{"formula": "BiBr3", "sg": "Pnma", "xc": "r2SCAN+D4", "mass density [g/cm3]": 5.75, "signed distance to the hull of all other phases (positive above) [meV/atom]": 45, "measured": "BiBr3 (P21/c): density 5.6 g/cm³ (printed as specific gravity)"}
{"formula": "NaPt₄As₂", "sg": "Cmmm, No. 65", "xc": "r2SCAN", "mass density [g/cm3]": 11.92, "signed distance to the hull of all other phases (positive above) [meV/atom]": 80, "E_coh [eV atom⁻¹]": 4.58, "electronic density of states at the Fermi level N(EF) [per eV per atom]": 0.33}
{"formula": "TlTaOCl4", "sg": "C2", "xc": "r2SCAN+rVV10", "mass density [g/cm3]": 5.45, "signed distance to the hull of all other phases (positive above) [meV/atom]": -10, "E_coh [eV atom⁻¹]": 4.55}
{"formula": "GdThTl", "sg": "P6₃/mmc, No. 194", "xc": "PBE", "mass density [g/cm3]": 10.84, "signed distance to the hull of all other phases (positive above) [meV/atom]": 150, "E_coh [eV atom⁻¹]": 4.11, "electronic density of states at the Fermi level N(EF) [per eV per atom]": 0.99}
{"formula": "Cu₂CoI₄", "sg": "P4̄2m, No. 111", "xc": "r2SCAN+U+rVV10", "mass density [g/cm3]": 5.47, "signed distance to the hull of all other phases (positive above) [meV/atom]": 8}
{"formula": "Au₃TaTe₄", "sg": "P2/m, No. 10", "xc": "r2SCAN+rVV10", "mass density [g/cm3]": 9.69, "signed distance to the hull of all other phases (positive above) [meV/atom]": 280, "E_coh [eV atom⁻¹]": 3.64}
{"formula": "RbGd₂CuS₄", "sg": "Cmcm, No. 63", "xc": "r2SCAN+rVV10", "mass density [g/cm3]": 5.21, "signed distance to the hull of all other phases (positive above) [meV/atom]": -27, "E_coh [eV atom⁻¹]": 5.14}
{"formula": "Ti₂Mn₃Fe", "sg": "P6₃/mmc, No. 194", "xc": "r2SCAN", "mass density [g/cm3]": 6.65, "E_coh [eV atom⁻¹]": 4.05, "electronic density of states at the Fermi level N(EF) [per eV per atom]": 0.70}
{"formula": "ZnCo₂Se₄", "sg": "C2/m, No. 12", "xc": "r2SCAN", "mass density [g/cm3]": 6.55, "E_coh [eV atom⁻¹]": 3.34, "electronic density of states at the Fermi level N(EF) [per eV per atom]": 0.119}
{"formula": "NO₃Cl", "sg": "Cmc2₁, No. 36", "xc": "rev-vdW-DF2", "mass density [g/cm3]": 1.98, "signed distance to the hull of all other phases (positive above) [meV/atom]": 33}
{"formula": "LiNdO₂", "sg": "I4̄m2, No. 119", "xc": "r2SCAN", "mass density [g/cm3]": 6.12}
{"formula": "SrIn₂Se₄", "sg": "I422, No. 97", "xc": "r2SCAN+rVV10", "mass density [g/cm3]": 5.20, "signed distance to the hull of all other phases (positive above) [meV/atom]": 43, "E_coh [eV atom⁻¹]": 3.74}
{"formula": "GaSe5SCl3", "sg": "Cm", "xc": "rev-vdW-DF2", "mass density [g/cm3]": 3.03}
{"formula": "HgUO₄", "sg": "Cmmm, No. 65", "xc": "r2SCAN", "mass density [g/cm3]": 8.96, "signed distance to the hull of all other phases (positive above) [meV/atom]": -13, "E_coh [eV atom⁻¹]": 5.18}
{"formula": "NaLi2Rh3O6", "sg": "C2/m", "xc": "PBEsol", "mass density [g/cm3]": 6.208, "mean nearest-neighbor separation [Å]": 2.078, "lattice parameter a [Å]": 5.334, "lattice constant b [Å]": 9.223, "cell parameter along the c axis [Å]": 5.125, "angle between the a and c axes of the conventional cell [deg]": 110.5}
{"formula": "AlVF₆", "sg": "R3̄, No. 148", "xc": "r2SCAN+U", "mass density [g/cm3]": 3.43, "signed distance to the hull of all other phases (positive above) [meV/atom]": 5}
{"formula": "TiTa2", "sg": "P-3m1", "xc": "r2SCAN", "mass density [g/cm3]": 12.82, "E_coh [eV atom⁻¹]": 6.81, "electronic density of states at the Fermi level N(EF) [per eV per atom]": 1.303}
{"formula": "Cs₂ZrI₂Cl₄", "sg": "I4/mmm, No. 139", "xc": "r2SCAN+rVV10", "mass density [g/cm3]": 3.94, "signed distance to the hull of all other phases (positive above) [meV/atom]": 15, "E_coh [eV atom⁻¹]": 3.82}
{"formula": "YPt₅", "sg": "P6/mmm, No. 191", "xc": "r2SCAN", "mass density [g/cm3]": 16.22, "electronic density of states at the Fermi level N(EF) [per eV per atom]": 0.68}
{"formula": "NaInF₄", "sg": "I4₁/amd, No. 141", "xc": "r2SCAN", "mass density [g/cm3]": 4.96, "signed distance to the hull of all other phases (positive above) [meV/atom]": 6, "E_coh [eV atom⁻¹]": 4.03}
{"formula": "NaAlSiO4", "sg": "P-6", "xc": "r2SCAN", "mass density [g/cm3]": 3.89, "signed distance to the hull of all other phases (positive above) [meV/atom]": 190, "E_coh [eV atom⁻¹]": 5.74, "measured": "NaAlSiO4 (nepheline, hexagonal, P63): density 2.623 g/cm³ (298 K)"}
{"formula": "CuSe₂Cl", "sg": "P2₁, No. 4", "xc": "r2SCAN+rVV10", "mass density [g/cm3]": 4.37, "E_coh [eV atom⁻¹]": 3.07}
{"formula": "CsPtPS₄", "sg": "I4/mcm, No. 140", "xc": "PBE", "mass density [g/cm3]": 3.33, "signed distance to the hull of all other phases (positive above) [meV/atom]": -25, "E_coh [eV atom⁻¹]": 3.81}
{"formula": "Sc₂NiPdSb₂", "sg": "P4̄m2, No. 115", "xc": "PBEsol", "mass density [g/cm3]": 7.046, "mean nearest-neighbor separation [Å]": 2.648, "average nearest-neighbor distance around Ni (CN = 8) [Å]": 2.638, "average nearest-neighbor distance around Pd (CN = 8) [Å]": 2.707}